## RhCu2Al in P4/mmm
DFT-r2SCAN results
ΔEf: -0.5 eV atom⁻¹

## ZnPb3S4 in P-43m
WC results
remark: doubtful: it includes the strain energy of another functional's geometry
ΔEf: -0.4 eV atom⁻¹

## MgSb4Te7 in P-3m1
r²SCAN+rVV10 results
ΔEf: -0.3 eV atom⁻¹

## Mg2HgZn3Te6 in P3m1
r²SCAN+rVV10 results
ΔEf: -0.6 eV atom⁻¹

## TbSm2K3Te6 in C2/m
r²SCAN+rVV10 results
ΔEf: -1.7 eV atom⁻¹

## Al3NPAs in P3m1
DFT-HSE06 results
ΔEf: -0.6 eV atom⁻¹

## Pd4SrB in Pnma
DFT-r2SCAN results
ΔEf: -0.6 eV atom⁻¹

## Ag2GeMo2S3 in Pm
r²SCAN+rVV10 results
ΔEf: -0.4 eV atom⁻¹

## Ga2HgTe2 in R-3m
r²SCAN+D4 results
ΔEf: -0.2 eV atom⁻¹

## SnPb7Te8 in Fm-3m
r²SCAN+rVV10 results
ΔEf: -0.5 eV atom⁻¹

## Ga2AlPAs2 in I-4m2
BEEF-vdW results
ΔEf: -0.4 eV atom⁻¹

## RhAgK2Cl6 in P-3m1
r²SCAN+rVV10 results
ΔEf: -1.4 eV atom⁻¹